{"compound": "Bi3SbO7", "space_group": "C2221, #20", "method": "r²SCAN", "mean net atomic charge of Bi from Bader analysis [e]": 1.99, "mean net atomic charge of Sb from Bader analysis [e]": 3.07, "mean net atomic charge of O from Bader analysis [e]": -1.29}
{"compound": "InSnMoO6", "space_group": "P42nm, #102", "method": "r2SCAN+U", "average spin moment ms per Mo site including the moments it induces [μB]": 1}
{"compound": "RbNa2AuO2", "space_group": "Pnnm", "system": "(010) surface, 10.1 Å film", "method": "HISS+SOC", "computed lowest direct band-gap energy E_dir [eV]": 2.906}
{"compound": "AgAuCl4", "space_group": "C2/c, #15", "system": "atomically thin sheet, 1 layer", "method": "rVV10", "cleavage energy [J/m2]": 0.30}
{"compound": "Mg2Ni2Ta2O9", "space_group": "P-3c1, #165", "system": "at 600 K", "method": "r2SCAN+U", "frequency below which phonons contribute 50% of κL in 100 nm grains [cm⁻¹]": 69, "frequency below which phonons contribute 90% of κL in 100 nm grains [cm⁻¹]": 172}
{"compound": "Cs2Hg2Te3", "space_group": "C2/m, #12", "method": "GW (G0W0@r2SCAN)", "computed lowest direct band-gap energy E_dir [eV]": 1.213}
{"compound": "ordered Ba0.5Sr0.5AgSb", "space_group": "P-3m1, #164", "method": "HSE", "computed energy band gap [eV]": 0.49}
{"compound": "TiNH", "space_group": "F-43m, #216", "system": "on the lattice of ZrNH", "method": "PET-OMAD-S (machine-learned potential)", "lowest optical-branch frequency at the BZ center (negative for an imaginary mode) [cm⁻¹]": -96.33}
{"compound": "V6MoAl", "space_group": "Pm-3, #200", "method": "r²SCAN", "ε′(633 nm)": -10, "Im(ε) at 633 nm": 28}
{"compound": "C21H13NOS2", "space_group": "P-1, #2", "method": "r2SCAN+rVV10", "N NQCC (absolute value) [MHz]": 3.42, "highest NQR transition frequency for N [MHz]": 2.95}
{"compound": "LaInOSe2", "space_group": "Aem2, #39", "method": "r²SCAN", "shortest La–O distance [Å]": 2.40, "shortest In–Se distance [Å]": 2.51}
{"compound": "K3ScCl6", "space_group": "R-3", "system": "+2.4% uniaxial strain along [0001], other dimensions held", "method": "r²SCAN", "computed lowest direct band-gap energy E_dir [eV]": 4.686}
{"compound": "V2Co3Ni", "space_group": "Cmmm, #65", "system": "at 10 GPa", "method": "MS-PBEl", "volume per atom [Å3/atom]": 10.5}
{"compound": "Y2O2Te", "space_group": "I4/mmm", "system": "at 10 GPa", "method": "r²SCAN", "lowest optical-branch frequency at the BZ center (negative for an imaginary mode) [cm⁻¹]": 102.8, "average lattice thermal conductivity at 300 K [W m-1 K-1]": 13.93, "300 K lattice thermal conductivity (LTC) transverse to the c axis [W m-1 K-1]": 16.70, "mean phonon thermal conductivity κph at 300 K, excluding phonon-isotope scattering [W m-1 K-1]": 14.42}
{"compound": "K2SiP2", "space_group": "Ibam, #72", "method": "r2SCAN+rVV10", "maximum phonon wavenumber [cm⁻¹]": 496, "highest zone-center longitudinal optical phonon frequency [cm⁻¹]": 496, "phonon band centre [cm⁻¹]": 212, "θD (from mean phonon frequency) [K]": 406, "maximum phonon gap width Δω_max [cm⁻¹]": 31, "phonon zero-point energy EZP [meV/atom]": 39.4}
{"compound": "Nb2MnRu", "space_group": "Fm-3m, #225", "method": "r²SCAN", "interband part of Im ε(ω) at a photon energy of 0.5 eV": 92, "interband part of Im ε(ω) at a photon energy of 0.75 eV": 68, "interband part of Im ε(ω) at a photon energy of 1 eV": 44, "interband part of Im ε(ω) at a photon energy of 1.25 eV": 45, "interband part of Im ε(ω) at a photon energy of 1.5 eV": 50, "interband part of Im ε(ω) at a photon energy of 2 eV": 39}